Simulation summary

At the r2SCAN level, the (001) surface of Nd2Li2Ge3 (space group Cmcm) (LiGe termination above Nd2Ge) shows a work function of 3.61 eV. According to r2SCAN, the (0001) surface of YHg2 (space group P6/mmm) (ending in half a plane of Hg over Y) has a work function of 3.94 eV. According to r2SCAN, the (131) surface of Ga3Ir2NiZr2Hf (space group Amm2) (2 Ir termination above HfZr) has a work function of 4.24 eV. At the r2SCAN level, the (0001) surface of Al7Au3Ca (space group R-3c) (a half-occupied layer of Ca termination above 3 Al) shows a work function of 3.63 eV. According to r2SCAN, the (01-11) surface of TaSc2Ba3O9 (space group P-3m1) (Sc2TaO6 termination above Ba3O3) has a work function of 5.88 eV. According to r2SCAN, the (10-10) surface of VTiGeC (space group P-3m1) has a work function of 4.03 eV. According to r2SCAN, the (010) surface of Ti3SiN (space group Cmcm) (a half-occupied layer of Si termination above a half-occupied layer of Si and 2 Ti) has a work function of 4.82 eV. According to PBEsol, the (010) surface of Sc6Se5S (space group C2/m) (5.7 Å film) has a work function of 3.15 eV. At the r2SCAN level, the (110) surface of A15 V3Ga (space group Pm-3n) (ending in half a plane of V over V) shows a work function of 3.98 eV. At the HSE06 level, a (10-10) slab of Co3FeSc2 (about 8 Å thick (on the ordered crystal's own axes), with Nb for the outermost Sc) (remark: doubtful) shows a work function of 4.16 eV. At the r2SCAN level, the (011) surface of Pd9Zr5P7 (space group Amm2) (Zr (out of ZrPdP) termination above Pd) shows a work function of 3.93 eV. According to r2SCAN, the (001) surface of Sn2ZnTm (space group P4/nmm) (Tm termination above Sn) has a work function of 3.27 eV. At the r2SCAN level, the (10-12) surface of Zr3Ti2Ge3 (space group P63/mcm) shows a work function of 3.91 eV. At the r2SCAN level, the (01-12) surface of Chevrel phase Mo6TmSe8 (Se termination above Se and Mo) shows a work function of 5.11 eV. According to r2SCAN, the (001) surface of TaW (space group Imma) (ending in Ta over W) has a work function of 4.92 eV. According to PBEsol, the (100) surface of Zn2Pd2Zr (space group P4/mbm) (11.0 Å film) has a work function of 4.58 eV. At the r2SCAN level, the (001) surface of SnGa3Pt2Ca2 (space group Cm) (a half-occupied layer of Ga termination above Pt) shows a work function of 3.71 eV. According to r2SCAN, the (100) surface of Ca4Ni3C5 (space group C2/m) (no spin) has a work function of 2.57 eV. At the PBEsol level, the (100) surface of Mo2W3Ta3 (space group Immm) (8.0 Å film) shows a work function of 4.14 eV. According to r2SCAN, the (001) surface of Al4GaAu3Sr2 (space group P-4m2) (Al termination above AuGa) has a work function of 4.05 eV. At the r2SCAN level, the (001) surface of Mo2Ti2C3 (space group C2/m) shows a work function of 3.75 eV. According to r2SCAN, the (301) surface of Pt4Rh4V (space group I4/mmm) has a work function of 5.22 eV. At the r2SCAN level, the (110) surface of Al2NiMn (space group P4/mmm) shows a work function of 4.59 eV. At the r2SCAN level, the (010) surface of MoWNb (space group Fmm2) shows a work function of 4.61 eV. According to LDA, the (11-20) surface of Ti4SnN2O (space group P-6m2) (7.6 Å film) has a work function of 3.64 eV. At the r2SCAN level, the (100) surface of Ga4NiTm (space group Cmcm) (Ga4NiTm termination above Ga4NiTm) shows a work function of 4.30 eV. At the r2SCAN level, the (001) surface of perovskite PdLaO3 (2 O termination above O) shows a work function of 5.25 eV. According to r2SCAN, the (110) surface of GdAg4Cd (space group F-43m) has a work function of 4.04 eV. According to r2SCAN, the (111) surface of B2 ZnMn (a half-occupied layer of Mn termination above Zn) has a work function of 4.04 eV. According to HSE06, the (010) surface of TiHf2C2 (space group C2/m) (9.2 Å film) has a work function of 3.58 eV. According to r2SCAN+rVV10, the (110) surface of Ag3PdLa4 (space group P4/mmm) (13.2 Å film) has a work function of 2.90 eV. At the r2SCAN+rVV10 level, the (01-12) surface of Sn2AgSe3 (space group P-3m1) shows a work function of 4.46 eV.